Calculated properties

compound; space group; case; theory; remark; result
orthorhombic YSi(111)/rhombohedral NaYS2(10-14); -; -; r2SCAN+rVV10; -; "shortest distance across 2.80 Å; interface dipole 0.65 eV"
HfTa2Se4; #12; -; BEEF-vdW; doubtful: it includes the strain energy of another functional's geometry; energy of formation -0.8 eV per atom
TiNbSb; #107; -; PET-OMat-S (machine-learned potential); without LO-TO splitting; top optical phonon 228 cm⁻¹
AlWO4; #65; -; DFT-HSE06; -; sizes of the largest moments within atomic spheres (W) 0.35 μB
CuGeON; #26; -; DFT-r2SCAN; signs depend on the cell's orientation; "second-harmonic coefficient (d33) 8.19 pm/V; second-harmonic coefficient (d32) -3.83 pm/V; second-harmonic coefficient (d31) -2.48 pm/V"
FeTe; #225; -; DFT-PBEsol; "not the ground state; without LO-TO splitting"; top optical phonon 161 cm⁻¹
Nd3Si2S8Br; #15; -; DFT-r2SCAN; -; "mean Bader charge (Nd) 2.02 e; mean Bader charge (Si) 2.74 e; mean Bader charge (S) -1.35 e; mean Bader charge (Br) -0.70 e"
MgCuAs; P4/nmm; Cu on Mg's site, in the growth that favours it most; r2SCAN with HSE06 band edges; -; "formation energy with Fermi level at valence band top (charge 0) 0.33 eV; formation energy with Fermi level at valence band top (charge -1) 0.34 eV"